Calculated properties

LaRhAu in Pmma, #51
functional: r²SCAN
free-carrier plasma frequency: 3.67 eV
root-mean-square Fermi velocity: 4.63 ×10⁵ m/s
bulk resistivity × electron mean free path: 17.8 ×10⁻¹⁶ Ω m²
lowest plasma frequency ωp: 3.19 eV
highest plasma frequency ωp in any direction: 4.31 eV
product of resistivity and electron mean free path along the most favourable axis: 12.9 ×10⁻¹⁶ Ω m²